Simulation summary

| crystal | symmetry | method | remark | result |
|---|---|---|---|---|
| Re3S5Se | P3m1 | DFT (LDA) | doubtful: it relaxed to a cell whose proportions differ from the given one's by over 8% | unit-cell volume 150.7 Å³; number of formula units Z 1 |
| In2ScY3N6 | Pmmm | DFT-PBEsol | - | unit-cell volume (12 atoms) 159.7 Å³ |
| PdGe2 | C2/m | PET-OMat-S (machine-learned potential) | - | unit-cell volume (Z = 4) 218.0 Å³; volume per atom 18.16 Å³ |
| Y5ScN6 | C2/m | DFT-PBEsol | - | unit-cell volume (24 atoms) 331.2 Å³ |
| Ti2Hf3O10 | I4/mmm | rSCAN | - | unit-cell volume 301.9 Å³; number of formula units Z 2 |
| Ni4Sr3Ba | P3m1 | DFT-r2SCAN | - | unit-cell volume (8 atoms) 237.2 Å³ |
| ZnTi2N | C2/m | HISS | - | unit-cell volume (Z = 2) 102.0 Å³; volume per atom 12.76 Å³ |
| RbKS | P4/nmm | DFT-r2SCAN | - | unit-cell volume 201.7 Å³; number of atoms in the cell 6; volume per atom 33.61 Å³ |